DFT results

ScCuZn (space group Amm2) by DFT-r2SCAN -> bulk elastic modulus 104 GPa
SrRhSi (space group P2_13) by DFT-r2SCAN -> bulk elastic modulus 81 GPa
Zr9O2N4 (space group P-3c1) by DFT-r2SCAN -> bulk elastic modulus 199 GPa
gallium(III) oxide (space group P6_3/mmc) by MACE-MPA-0+D3(BJ) (machine-learned potential) -> bulk elastic modulus 191 GPa; vs lab value: Ga2O3 (β, C2/m): bulk modulus = 202 GPa
Nb3Au5 (space group P4/mmm) by SevenNet-0 (machine-learned potential) -> bulk elastic modulus 175 GPa
Hf3O (space group R-3c) by DFT-PBEsol -> bulk elastic modulus 159 GPa
PuAl2 (space group Fd-3m) by DFT-r2SCAN -> bulk elastic modulus 78 GPa
Mg(BC4N4)2·2H2O (space group I-42d) by r2SCAN+rVV10 -> bulk elastic modulus 23 GPa
CdPtNiZn (space group I-4m2) by DFT-PBEsol -> bulk elastic modulus 166 GPa
InAlSe2 (space group Cc) by DFT-PBEsol -> bulk elastic modulus 26 GPa
Fe4Ir3Ni (space group I4/mmm) by SevenNet-l3i5 (machine-learned potential) (remark: not the ground state; doubtful: it relaxed to a cell whose proportions differ from the given one's by over 8%) -> bulk elastic modulus 154 GPa
NbRuO4 (space group Cmmm) by DFT-HSE06 -> bulk elastic modulus 262 GPa